Q: What does r2SCAN give for a (1 1 0)-oriented surface of tetragonal ZnCa2N2 (space group I4/mmm) (remark: on (110), N next to Ca, H to Ca and N)?
A: The r2SCAN activation energy for dissociation of adsorbed NH3 is 0.42 eV and the transition-state (TS) energy for NH3 splitting at the r2SCAN level is -0.17 eV.

Task: estimate the r2SCAN result for a (1 0 1)-oriented surface of orthorhombic ZnLa3O (space group Imma) (remark: on the La side of (101), next to La).
Answer: r2SCAN activation energy for dissociation of adsorbed NH3 0.69 eV, r2SCAN dissociative adsorption energy of NH3 (adjacent fragments) -2.44 eV and transition-state (TS) energy for NH3 splitting at the r2SCAN level -0.089 eV